With r²SCAN, we obtain for CoMnMg (P4mm, tetragonal) a Mn-3d N(EF) per eV per Mn atom of 0.54 and a Co-3d N(EF) per eV per Co atom of 0.66.
Calculations on Pd2Rh3Nb3 (Pmmm, orthorhombic) with r²SCAN yield a Nb-4d N(EF) per eV per Nb atom of 0.90, a Rh-4d N(EF) per eV per Rh atom of 0.68 and a Pd-4d N(EF) per eV per Pd atom of 0.39.